B11 TiAg (P4/nmm) by DFT (r2SCAN) -> cell volume (Z = 2) 68.64 Å³
VNi5 (#12) by DFT (r2SCAN) -> cell volume (Z = 2) 128.4 Å³
NaKInGaF6 (F-43m) by hybrid DFT (HSE06) -> cell volume 593.9 Å³, number of formula units Z 4, volume per atom 14.85 Å³
SrCaIr3O8 (R3m) by SevenNet-0 (machine-learned potential) -> cell volume (hexagonal axes) 541.8 Å³, number of formula units Z 3, volume per atom 13.89 Å³
Sn3CdTe4 (#65) by PET-OMAD-S (machine-learned potential) -> cell volume 477.3 Å³, number of atoms in the cell 16
LaScMo10 (#139) by r2SCAN+D3(BJ)-ATM -> cell volume 404.3 Å³, number of atoms in the cell 24, volume per atom 16.84 Å³
fluorite-type AuGa2 by DFT (PBEsol) -> cell volume 225.1 Å³, number of atoms in the cell 12
Re3Fe (#221) by DFT (r2SCAN) -> cell volume (Z = 1) 55.56 Å³
HgCdTeS (#160) by HSE06+D3 -> cell volume (hexagonal axes) 346.4 Å³, number of formula units Z 3
NaIrF6 (#148) by DFT (r2SCAN) -> cell volume (hexagonal axes) 348.0 Å³, number of atoms in the cell 24
As2S2Te (I41md) by MACE-MPA-0 (machine-learned potential) -> cell volume 573.8 Å³, number of formula units Z 4
BaSr4O5 (#12) by hybrid DFT (HSE06) -> cell volume 358.3 Å³, number of formula units Z 2
InSeS (#14) by PBEsol+D3(BJ) -> cell volume 288.5 Å³, number of atoms in the cell 12
K2LiVS4 (#70) by DFT (r2SCAN) -> cell volume 1657 Å³, number of atoms in the cell 64, volume per atom 25.89 Å³
Mg5S2SeTe2 (#12) by DFT (r2SCAN) -> cell volume (20 atoms) 432.2 Å³
KRhF4 (#15) by DFT (r2SCAN) -> cell volume (24 atoms) 340.1 Å³
LiSbS2 (#156) by MACE-MPA-0 (machine-learned potential) -> cell volume 106.4 Å³, number of atoms in the cell 4
ZnInGaTe2Se2 (C2) by MACE-MPA-0 (machine-learned potential) -> cell volume 422.8 Å³, number of atoms in the cell 14, volume per atom 30.20 Å³
Pt2Au (#139) by hybrid DFT (HSE06) -> cell volume (6 atoms) 95.39 Å³
InB5N3P3 (#38) by r2SCAN+rVV10 -> cell volume (Z = 2) 324.9 Å³
AlMo5 (#65) by hybrid DFT (HSE06) -> cell volume 183.2 Å³, number of atoms in the cell 12
CdZrBi (#129) by DFT (r2SCAN) -> cell volume (6 atoms) 151.4 Å³
Ti8Al4CO3 (P-3m1) by DFT (r2SCAN) -> cell volume 209.4 Å³, number of formula units Z 1, volume per atom 13.09 Å³
BiPd (Cmc21) by DFT (PBE) -> cell volume 703.4 Å³, number of formula units Z 16
Tl2YBiS4 (P2/m) by hybrid DFT (HSE06) -> cell volume (Z = 1) 214.1 Å³
Sc2GeO5 (#15) by DFT (r2SCAN) -> cell volume 1218 Å³, number of atoms in the cell 96, volume per atom 12.69 Å³
BaSr3As3 (#198) by r2SCAN+rVV10 -> cell volume (28 atoms) 869.7 Å³
Cs3BiSbI9 (#156) by DFT (PBE) -> cell volume (Z = 1) 704.6 Å³
Sr3Dy2O6 (#167) by hybrid DFT (HSE06) -> cell volume (hexagonal axes, 66 atoms) 1055 Å³
Pb3TiO4 (#8) by r2SCAN+U+rVV10 -> cell volume (Z = 6) 834.7 Å³
Cr2O5 (C2/c) by r2SCAN+U -> cell volume (28 atoms) 350.3 Å³
SnSi3Se8 (C2) by BEEF-vdW -> cell volume 703.0 Å³, number of formula units Z 2